When Mg3HgTe4 (P-43m) is calculated with PBEsol, the volume of the unit cell (8 atoms) is 268.7 Å³ and the volume per atom is 33.59 Å³. When LaCo3O6 (C2/m) is calculated with r2SCAN, the conventional cell volume (Z = 2) is 230.8 Å³. We ran PBEsol on CoAuPd4Sn6 (P-3m1, no. 164) and found that its volume of the unit cell (12 atoms) is 234.6 Å³. We ran r2SCAN on KCr4O8 (I4/m, no. 87) and found that its volume of the conventional unit cell (26 atoms) is 279.0 Å³. When CaAg3In (I4mm, no. 107) is calculated with PET-OMAD-S (machine-learned potential), the unit-cell volume (Z = 2) is 219.2 Å³ and the volume per atom is 21.92 Å³. When Nb5Se2S2 (C2/m, no. 12) is calculated with r2SCAN, the unit cell volume is 324.5 Å³, the number of atoms in the cell is 18 and the volume per atom is 18.03 Å³. When Al2Te2BrI (P1, no. 1) is calculated with HSE06+D3(BJ), the unit cell volume is 199.9 Å³ and the number of formula units Z is 1. When Zn2TeS (P-4m2, no. 115) is calculated with LDA, the conventional cell volume is 90.14 Å³ and the number of formula units Z is 1. When Hf3ZrC4 (Pm-3m, no. 221) is calculated with PBEsol, the volume of the conventional unit cell is 98.76 Å³ and the number of formula units Z is 1. When Sr2CrBr6 (P21/c) is calculated with r²SCAN+U+rVV10, the conventional cell volume is 527.2 Å³ and the number of formula units Z is 2. When GaAl2N3 (P4/nmm) is calculated with r2SCAN, the unit cell volume (Z = 2) is 103.6 Å³ and the volume per atom is 8.634 Å³. When CaLu2O4 (Fd-3m, no. 227) is calculated with AM05, the unit-cell volume (56 atoms) is 836.0 Å³. We ran r²SCAN+rVV10 on Ti4Cd9Ga3 (P4/mmm, no. 123) and found that its unit cell volume is 293.6 Å³ and its number of formula units Z is 1. We ran r2SCAN on Sc2ZrAu2 (P4/mbm, no. 127) and found that its conventional cell volume is 206.5 Å³, its number of atoms in the cell is 10 and its volume per atom is 20.65 Å³. When LuThNH3 (P3m1) is calculated with r2SCAN, the unit cell volume (6 atoms) is 66.36 Å³. When Cd4Hg4Se2TeS5 (Cm, no. 8) is calculated with r2SCAN, the volume of the conventional unit cell is 888.1 Å³, the number of formula units Z is 2 and the volume per atom is 27.75 Å³. We ran PBE on MoCo2B4 (Immm, no. 71) and found that its cell volume is 115.3 Å³ and its number of atoms in the cell is 14. We ran r2SCAN on Zn2CdAl3Bi3Te3 (Cm) and found that its volume of the unit cell is 754.2 Å³ and its number of formula units Z is 2. When ZrCl3 (P6_3/mcm, no. 193) is calculated with vdW-DF-cx, the unit cell volume is 216.5 Å³, the number of formula units Z is 2 and the volume per atom is 27.06 Å³. When ScAlP2 (R3m, no. 160) is calculated with PET-OMat-S (machine-learned potential), the volume of the unit cell (hexagonal axes, Z = 3) is 281.5 Å³. When MgZnSn2O6 (R3, no. 146) is calculated with PBE, the cell volume V (hexagonal axes) is 354.2 Å³ and the number of formula units Z is 3. When FeCr2S4 (Fd-3m, no. 227) is calculated with SevenNet-0 (machine-learned potential), the volume of the conventional unit cell is 945.5 Å³, the number of atoms in the cell is 56 and the volume per atom is 16.88 Å³. We ran r²SCAN+rVV10 on Ni4HgSb (C2/m, no. 12) and found that its cell volume V is 161.5 Å³ and its number of atoms in the cell is 12. When Cs2BrCl5 (P21/m) is calculated with r²SCAN+rVV10, the cell volume V (16 atoms) is 533.3 Å³. We ran MACE-MPA-0 (machine-learned potential) on Pd5SbGe (P4/mmm, no. 123) and found that its cell volume V (7 atoms) is 116.6 Å³ and its volume per atom is 16.66 Å³. When Si19C4 (P-43n) is calculated with r2SCAN, the unit cell volume is 853.8 Å³, the number of formula units Z is 2 and the volume per atom is 18.56 Å³. We ran r²SCAN+D3(BJ) on Hf2ZrS3Se3 (P3m1, no. 156) and found that its volume of the conventional unit cell is 215.0 Å³, its number of formula units Z is 1 and its volume per atom is 23.89 Å³. We ran r²SCAN+rVV10 on Ba2In3Bi5 (Ibam, no. 72) and found that its volume of the conventional unit cell (Z = 4) is 1418 Å³. We ran r²SCAN+U on Ba3CoO4 (C2/c) and found that its volume of the unit cell (32 atoms) is 596.5 Å³. When KNaSbH (P3m1, no. 156) is calculated with HSE06, the unit cell volume (4 atoms) is 117.5 Å³ and the volume per atom is 29.39 Å³. When Ba3Sc2IrO9 (Immm, no. 71) is calculated with r2SCAN, the volume of the conventional unit cell (60 atoms) is 832.2 Å³. We ran PBEsol on antifluorite Li2Se (Fm-3m) and found that its cell volume (Z = 4) is 210.3 Å³ and its volume per atom is 17.52 Å³.